Computed values

Compound  Method  Remark  ΔE_f [eV atom⁻¹]
amorphous Al55Si45 oxynitride with 33% N  r2SCAN  a learned potential made the glass  -2.330